Computed values

* Ge₇Si₂₅ in P1, (02-3)-oriented surface, Ge₂Si₁₄ termination above Ge₅Si₁₁ and, on the other side, Ge₅Si₁₁ termination above Ge₂Si₁₄: r2SCAN mean specific surface energy 1.51 J m⁻², tensile surface stress averaged over both faces and all in-plane directions 0.9 N/m
* FePtSe in P-3m1: r2SCAN+D3(BJ) total magnetic moment per atom 0.95 μB/atom
* SrMg3TiN4 in I41/a, N vacancy, site 16f at 0.08 0.08 0.69, in the growth that favours it most: r2SCAN with HSE06 band edges defect formation energy at the valence band maximum (q = +3) -2.94 eV, defect formation energy at the valence band maximum (q = +2) -2.30 eV, defect formation energy at the valence band maximum (q = +1) -0.92 eV, defect formation energy at the valence band maximum (q = 0) 1.48 eV, defect formation energy at the valence band maximum (q = -1) 4.46 eV
* W₂P₃ in P-6m2: HSE06 wavenumber of the lowest-lying optical phonon at the Brillouin zone centre (negative if imaginary) 117.1 cm-1
* Ba₃La₄O₉ in R3, negative charge carriers (e⁻): r2SCAN + SOC maximum S²σ/τ at 300 K 3.1 ×10¹⁰ W/(m K² s), maximum S²σ/τ at 600 K 6.7 ×10¹⁰ W/(m K² s), maximum S²σ/τ at 900 K 8.3 ×10¹⁰ W/(m K² s)
* cesium potassium antimonide in Fm-3m, free holes: r2SCAN + SOC Seebeck coefficient (1e+18 cm⁻³ doping, 600 K) 733 μV K⁻¹, Seebeck coefficient (1e+19 cm⁻³ doping, 600 K) 535 μV K⁻¹, Seebeck coefficient (1e+20 cm⁻³ doping, 600 K) 337 μV K⁻¹, Seebeck coefficient (1e+21 cm⁻³ doping, 600 K) 144 μV K⁻¹
* Rb₃K₂AuP₂ in R-3m: r2SCAN+rVV10 CBM effective mass 0.28 mₑ
* SrPtRuO₆ in P312, evaluated at temperature T = 300 K: r2SCAN median mean free path of heat-carrying phonons 21 nm, median velocity of the phonons responsible for heat conduction 2.4 km/s, median τ of heat-carrying phonons 9.5 ps